DFT results

r2SCAN meta-GGA predicts that Fe2Pd7 (space group P-62m) (remark: another spin order may be lower) has a total spin moment of 8.80 μB per formula unit.

r²SCANh predicts that CuAl(SO4)2 (space group C2/m) has a magnetic moment per formula unit of 0.00 μB.

r2SCAN meta-GGA predicts that MgNi4Pt (space group F-43m) has a net moment of 2.33 μB/formula unit.

r2SCAN meta-GGA gives Ba3MgZn2Si3 (space group P-62m) a magnetic moment per formula unit of 0.00 μB.

r²SCAN+rVV10 predicts that SnMoO5 (space group Pbcn) has a total magnetic moment of 0.00 μB per formula unit.

r2SCAN meta-GGA predicts that CaCuTeF (space group P4/nmm) has a net magnetic moment of 0.00 μB per formula unit.

r2SCAN meta-GGA predicts that ThPuH5 (space group P4/mmm) has a total magnetic moment per formula unit of 0.00 μB.

DFT (PBEsol) gives CoNi5 (space group P-62m) a total spin moment of 4.93 μB/formula unit.

r2SCAN meta-GGA predicts that TaW2Mo (space group Immm) has a magnetic moment per formula unit of 0.00 μB.

DFT-LDA gives K3TlF4 (space group Pm-3m) a net magnetic moment of 0.00 μB/formula unit.

r2SCAN meta-GGA gives MnScHf3N5 (space group P3m1) a magnetic moment of 0.00 μB per formula unit.

r2SCAN meta-GGA predicts that KFeBr3 (space group Pnma) has a net magnetic moment of 0.00 μB per formula unit.